Simulation summary

PBEsol gives CdHg6Se5Te2 [R3m] an elastic constant C44 of 12.18 GPa, a Poisson's ratio (Hill average) of 0.366, a longitudinal speed of sound in a polycrystal of 2.946 km/s, a transverse speed of sound in a polycrystal of 1.354 km/s and an elastic Debye temperature of 145.6 K.
PET-OMAD-S+D3(BJ) (machine-learned potential) gives AlPSiS [P3m1] an elastic constant C44 of 20.58 GPa and a Poisson's ratio (Hill average) of 0.233.
PBEsol predicts that GaAl2PSb2 [P3m1] has an elastic constant C44 of 27.97 GPa, a Poisson's ratio (Hill average) of 0.281, a Vickers hardness (empirical estimate) of 4.526 GPa, a longitudinal speed of sound in a polycrystal of 4.835 km/s, a transverse speed of sound in a polycrystal of 2.669 km/s and an elastic Debye temperature of 298.1 K.
MACE-MPA-0 (machine-learned potential) gives Zr2Ni2GeSb [I-42d] an elastic constant C44 of 79.91 GPa, a Poisson's ratio (Hill average) of 0.279, a longitudinal speed of sound in a polycrystal of 5.871 km/s, a transverse speed of sound in a polycrystal of 3.252 km/s and an elastic Debye temperature of 411.1 K.
PBEsol predicts that Hf2Rh2Au [P4/mbm] has an elastic constant C44 of 68.63 GPa, a Poisson's ratio (Hill average) of 0.387, a longitudinal speed of sound in a polycrystal of 4.056 km/s, a transverse speed of sound in a polycrystal of 1.740 km/s and an elastic Debye temperature of 226.4 K.
PET-MAD-S 1.6 (machine-learned potential) gives KLiBe2As2 [P-3m1] an elastic constant C44 of 23.06 GPa, a Poisson's ratio (Hill average) of 0.194, a longitudinal speed of sound in a polycrystal of 5.647 km/s, a transverse speed of sound in a polycrystal of 3.480 km/s and an elastic Debye temperature of 427.9 K.
PET-OMat-S (machine-learned potential) gives InGa6As7 [R3m] an elastic constant C44 of 30.83 GPa, a Poisson's ratio (Hill average) of 0.246, a Vickers hardness (empirical estimate) of 5.201 GPa, a longitudinal speed of sound in a polycrystal of 4.485 km/s, a transverse speed of sound in a polycrystal of 2.601 km/s and an elastic Debye temperature of 295.3 K.
PBEsol+D3 predicts that ZnBi2Te [R3m] has an elastic constant C44 of 13.54 GPa and a Poisson's ratio (Hill average) of 0.333.